Au$_4$BaSr (space group P6/mmm, #191) by PBEsol => lowest optical phonon at the zone centre (negative if imaginary) 32.41 cm⁻¹
Al$_2$PSb (space group C2/m, #12) by HSE06 => lowest optical phonon at the zone centre (negative if imaginary) 107.9 cm⁻¹
AlV$_6$Zn (space group Pm$\bar{3}$, #200) by PBEsol => lowest optical phonon at the zone centre (negative if imaginary) 37.35 cm⁻¹
C$_2$CuLa (space group Amm2, #38) by PBEsol => lowest optical phonon at the zone centre (negative if imaginary) -200.8 cm⁻¹
ScRhPtAu (space group Pmmm) by PET-MAD-S 1.6 (machine-learned potential) => lowest optical phonon at the zone centre (negative if imaginary) 106.9 cm⁻¹
InSbSn (space group P3m1, #156) by r2SCAN => lowest optical phonon at the zone centre (negative if imaginary) 75.24 cm⁻¹
B$_2$NP (space group P$\bar{4}$m2, #115), +3% (110) biaxial strain, out-of-plane dimension fixed by GFN1-xTB (tight binding) => lowest optical phonon at the zone centre (negative if imaginary) 229.6 cm⁻¹
Li2SrSiTe4 (space group #121) by r2SCAN => lowest optical phonon at the zone centre (negative if imaginary) 52.74 cm⁻¹